Simulation summary

Within r²SCAN, alpha-IrSn4 is found to have a vibrational free energy (50 K) of 21 meV/atom, a vibrational free energy (100 K) of 15 meV/atom, a vibrational free energy (200 K) of -11 meV/atom, a vibrational free energy (298 K) of -48 meV/atom, a vibrational free energy (600 K) of -207 meV/atom and a vibrational free energy (1000 K) of -478 meV/atom.
Within r2SCAN+rVV10, Mo(110) on top of Pd2Si(0001) is found to have a work of separation of 3.66 J/m², a work of adhesion (at most twice the metal's surface energy) of 3.66 J/m², a contact angle of 85 degrees and a spacing of 2.04 Å.